DFT results

NbFePt4 (space group C2/m) by r²SCAN → bulk modulus K 245 GPa
In3ZnCa2 (space group Cm, No. 8) by r²SCAN → bulk modulus K 46 GPa
AlLuSi (space group Cmcm, No. 63) by r²SCAN → bulk modulus K 99 GPa
rorisite (CaClF) (space group P4/nmm, No. 129) by r²SCAN → bulk modulus K 56 GPa
CuIr2Ni (space group P4mm, No. 99) by r²SCAN → bulk modulus K 249 GPa
CsCl-type LaCd by PET-MAD-S 1.6 (machine-learned potential) → bulk modulus K 47 GPa
Ru2Nd5O12 (space group C2/m, No. 12) by r²SCAN → bulk modulus K 156 GPa
Ta2TiSi6 (space group C222, No. 21) by r²SCAN → bulk modulus K 182 GPa
CuY6Sb2 (space group P-62m, No. 189) by r2SCAN+rVV10 → bulk modulus K 64 GPa
V3Nb6O11 (space group R-3m, No. 166) by r2SCAN+U → bulk modulus K 169 GPa
GaZnAu (space group F-43m, No. 216) by r²SCAN → bulk modulus K 98 GPa
RuTe2O6 (space group P2_1/c, No. 14) by r²SCAN → bulk modulus K 32 GPa
Pt6Cu5LiO12 (space group P2/m, No. 10) by r²SCAN → bulk modulus K 168 GPa
WZnS4 (space group P2/c, No. 13) by rVV10 → bulk modulus K 38 GPa
Ca2MnN3 (space group P-1) by r²SCAN → bulk modulus K 106 GPa
Sr5InGa4 (space group P4/mmm) by r²SCAN → bulk modulus K 29 GPa